First-principles data

r²SCAN predicts that Na2CuAs in Cmcm has an ε_∞ of 9.31, a lowest Γ-point optical vibrational wavenumber of 97 cm^-1 and a wavenumber of the highest vibrational mode at the Brillouin zone center with TO–LO splitting of 306 cm^-1.
r²SCAN gives TlCuMgTe2 in I-4m2 an ε_∞ of 9.36.
r²SCAN gives orthorhombic ScTeCl in Pmmn an ε_∞ of 6.98.
r²SCAN predicts that monoclinic Ca3B2C4N4 in C2/m has an ε_∞ of 5.54.
r²SCAN predicts that tetragonal BiPaO4 in P4/nmm has an ε_∞ of 6.12, a lowest Γ-point optical vibrational wavenumber of 52 cm^-1, a wavenumber of the highest vibrational mode at the Brillouin zone center with TO–LO splitting of 615 cm^-1 and an average frequency of the IR-active modes of 156 cm^-1.
r²SCAN predicts that cubic KLiSiF6 in F-43m has an ε_∞ of 1.90.
r²SCAN predicts that monoclinic scandium oxyfluoride has an ε_∞ of 3.51, a frequency of the lowest-lying optical mode of 88 cm^-1, a wavenumber of the highest vibrational mode at the Brillouin zone center with TO–LO splitting of 733 cm^-1, a greatest of the three principal refractive indices of 1.94 and a largest principal value of Z*(Sc) of 3.98 e.
r²SCAN predicts that rhombohedral rubidium hexafluorobismuthate (RbBiF6) in R-3 has an ε_∞ of 2.22, a lowest Γ-point optical vibrational wavenumber of 74 cm^-1 and a wavenumber of the highest vibrational mode at the Brillouin zone center with TO–LO splitting of 582 cm^-1.
r²SCAN predicts that orthorhombic K2Li(SCN)3 in Pna2_1 has an ε_∞ of 2.68, a lowest Γ-point optical vibrational wavenumber of 43 cm^-1, a wavenumber of the highest vibrational mode at the Brillouin zone center with TO–LO splitting of 2126 cm^-1 and an average frequency of the IR-active modes of 109 cm^-1.
r²SCAN predicts that KNaSe in Pnma has an ε_∞ of 3.63.
r²SCAN predicts that In2S3 in R-3c has an ε_∞ of 7.83. In the lab, In2S3 (I41/amd) shows an electronic permittivity of 6.5.
r²SCAN gives rhombohedral RbInO2 in R-3m an ε_∞ of 3.75, a lowest Γ-point optical vibrational wavenumber of 79 cm^-1 and a wavenumber of the highest vibrational mode at the Brillouin zone center with TO–LO splitting of 503 cm^-1.
HSE predicts that triclinic Li3Sc(BO3)2 in P1 has an ε_∞ of 2.86, a lowest Γ-point optical vibrational wavenumber of 126 cm^-1, a wavenumber of the highest vibrational mode at the Brillouin zone center with TO–LO splitting of 1428 cm^-1 and a polar coupling factor 1/ε(∞) − 1/ε(0) of 0.258.
r²SCAN predicts that tetragonal La2HgO2Se2 in P4_2/nmc has an ε_∞ of 6.73, a lowest Γ-point optical vibrational wavenumber of 25 cm^-1, a wavenumber of the highest vibrational mode at the Brillouin zone center with TO–LO splitting of 530 cm^-1 and an average frequency of the IR-active modes of 65 cm^-1.
r²SCAN predicts that monoclinic silver oxalate (AgCO2) in P2_1/c has an ε_∞ of 3.98.
r²SCAN predicts that monoclinic Ca2WO5 in C2/c has an ε_∞ of 4.19, a lowest Γ-point optical vibrational wavenumber of 44 cm^-1, a wavenumber of the highest vibrational mode at the Brillouin zone center with TO–LO splitting of 878 cm^-1 and an average frequency of the IR-active modes of 111 cm^-1.